Calculated properties

Crystal & Symmetry & Functional & Mean Bader basin volume (Rb) [Å³] & Mean Bader basin volume (K) [Å³] & Mean Bader basin volume (Au) [Å³] & Mean Bader basin volume (O) [Å³] \\
\hline
triclinic Rb$_{2}$K$_{4}$AuO & P1, #1 & r²SCAN & 46.0 & 49.1 & 69.9 & 22.9 \\